Computed values

At the r²SCAN level, Rb3MnH5 (space group I4/mcm) shows an average manganese spin moment with its induced spin polarisation included of 5 Bohr magnetons. At the r²SCAN+rVV10 level, Fd-3m TiW(110) [bcc (110)] on F-43m ZnS(110) shows a shortest nearest-neighbour distance across the interface of 2.41 Å and an interface dipole of 0.459 eV. According to r²SCAN, LaCoZn2 (space group Cmcm) (remark: metallic, and in good metals electrons carry most of the heat) has a Pugh's ratio B/G of 2.15, a longitudinal sound velocity of 4.04 km/s, a shear sound velocity of 2.16 km/s, an average sound velocity of 2.42 km/s, a Debye temperature T_D of 272 K and a lower limit of lattice thermal conductivity of 0.66 W/m-K. According to AM05, Ga2Mg5Bi (space group I4/mmm) (remark: doubtful: it includes the strain energy of another functional's geometry) has a ΔE_f of -0.1 eV atom⁻¹.